Calculated properties

trigonal ZnC (space group #164) / r²SCAN+rVV10 / states at the Fermi level 0.14 per eV per atom
cubic Ni4AuIn (space group #216) / DFT-r2SCAN / colour CIELAB (L*) 83 / colour CIELAB (a*) -1 / colour CIELAB (b*) 9 / colour CIELAB (C*) 10
tetragonal LaPt2GeSi (space group #129) / DFT-r2SCAN / interband ε2 (3 eV) 8.0 / interband ε2 (5 eV) 8.3
SiCl2F3I (space group Cmce), at 1 GPa / rVV10 / theoretical band gap 1.79 eV
B19 WIr (space group #51) / DFT-r2SCAN / density 20.99 g/cm³ / energy above competing phases -26 meV/atom / cohesive energy 7.85 eV/atom / states at Fermi level 0.59 per eV per atom
CdZn4Te4S (space group Imm2), Ce on Cd's site, in the growth that favours it most / r²SCAN+rVV10 with HSE06 band edges (remark: further charges may be stable) / formation energy with Fermi level in mid gap 1.42 eV
La2Pt4Ge3P (space group P-4m2) / DFT-r2SCAN / plasma frequency 4.19 eV / rms Fermi velocity 4.73 ×10⁵ m/s / resistivity times mean free path 14.3 ×10⁻¹⁶ Ω m² / lowest plasma frequency 2.52 eV / highest plasma frequency 4.81 eV / resistivity times mean free path along best axis 11.4 ×10⁻¹⁶ Ω m²
orthorhombic GaAlS3 (space group #36) / r²SCAN+D3(BJ) / median energy of the optical transitions 6.896 eV